Computed values

When Gd₂Be₂GeSi in No. 187 is calculated with r2SCAN meta-GGA, the intensity reflection coefficient at 450 nm is 42 %, the intensity reflection coefficient at 550 nm is 47 %, the intensity reflection coefficient at 633 nm is 48 % and the intensity reflection coefficient at 650 nm is 48 %.

When Ca₃GaO in No. 221 is calculated with r2SCAN meta-GGA, the max. atomic moment is 0.22 Bohr magnetons, the saturation magnetisation μ_0M_s is 0.00 T, the Fermi-level spin polarization magnitude is 0.00 % and the E(lowest non-FM order) − E(FM) is -12 meV per magnetic atom.

When CaNiIn₂ in No. 63 is calculated with r2SCAN meta-GGA, the electron occupation of the 3d subshell per nickel atom is 9.0, the DOS-weighted average of E − E_F over occupied Ni 3d states is -1.53 eV, the electron occupation of the 5s subshell per indium atom is 1.3, the DOS-weighted average of E − E_F over occupied In 5s states is -5.72 eV, the electron occupation of the 5p subshell per indium atom is 2.5 and the DOS-weighted average of E − E_F over occupied In 5p states is -2.70 eV.

When Zn₂MnTeO₆ in No. 15 is calculated with r2SCAN+U, the E_above_hull is 13 meV atom⁻¹, the volumetric mass density is 5.73 g/cm³ and the ΔE_f with SOC is -1.627 eV/atom.

When PtLiAgSb in No. 216 (using the PtPdAgSb cell parameters) is calculated with r2SCAN meta-GGA, the lowest zone-center optical phonon frequency (negative if imaginary) is 92.29 cm⁻¹.

When Ba3CoO4 in C2/c is calculated with r2SCAN+U, the magnetic moment per atom is 0.4 Bohr magnetons per atom.

We ran r2SCAN meta-GGA on the Ba₂AgCu(010) surface in No. 11 (4.6 Å slab) (remark: doubtful) and found that its density of states within about 0.2 eV of the Fermi energy is 0.441 states/eV per atom.

When the ordered GeSe₀.₅S₀.₅(012) surface in No. 26 (S termination above Se and Ge and, on the other side, Se termination above S and Ge) is calculated with r2SCAN+rVV10, the averaged surface energy E_surf is 0.38 J m-2 and the isotropic part of the mean tensile surface stress is 0.1 N/m.